Calculated properties

Within OFR2, Ti2Zr2GeSi (P4mm) (remark: doubtful: it includes the strain energy of another functional's geometry) is found to have a formation energy of -0.5 eV/atom.

TlSe-type thallium indium telluride (I4/mcm) was studied in DFT-LDA (remark: doubtful: it includes the strain energy of another functional's geometry), where its formation energy equals -0.3 eV/atom.

Within r2SCAN+rVV10, Ge2Bi5 (P-1) is found to have a formation energy of 0.1 eV/atom.

Al2In2SbTe3 (Imm2) was studied in MS-PBEl (remark: doubtful: it includes the strain energy of another functional's geometry), where its formation energy equals -0.2 eV/atom.

CaLa2RuC4 (C2/m) was studied in r2SCAN meta-GGA, where its formation energy equals -0.3 eV/atom.

Within r2SCAN meta-GGA, CuPdZr2F11 (C2/m) is found to have a formation energy of -3.1 eV/atom.

Within r2SCAN meta-GGA, LiNbIrTl (F-43m) is found to have a formation energy of -0.3 eV/atom.

Within r2SCAN meta-GGA, Ni2Pd3Zn (Cmmm) is found to have a formation energy of -0.2 eV/atom.

wolframite nickel tungsten oxide was studied in BEEF-vdW, where its formation energy equals -1.7 eV/atom. Measurements on it find a formation enthalpy of -1128.4 kJ/mol (298 K).

Within PET-OMat-S (machine-learned potential), CoNi5Si3 (I-4m2) is found to have a formation energy of -0.4 eV/atom.

Within DFT (PBEsol), Ba3PtPd4Au4 (P2) is found to have a formation energy of -0.6 eV/atom.

Within r2SCAN meta-GGA, Sr4PdAg3 (R-3m) is found to have a formation energy of -0.3 eV/atom.